Simulation summary

crystal; symmetry; functional; conventional cell volume (16 atoms) [Å³]
Na2HgSn; No. 216; r²SCAN; 377.6